First-principles data

Q: What does r2SCAN give for Sr2PbTiO6 (space group P21/c, No. 14)?
A: The total spin moment is 0.00 μB per formula unit.

Task: estimate the r2SCAN result for Mn2Ga3 (space group P4/m, No. 83).
Answer: total spin moment 0.00 μB per formula unit

Q: What does LDA give for RhMoO5 (space group Pmma, No. 51)?
A: The total spin moment is 0.00 μB per formula unit.

Q: What does HSE06 give for Ti2Ag (space group Cmmm, No. 65) (remark: another spin order may be lower)?
A: The total spin moment is 2.51 μB per formula unit.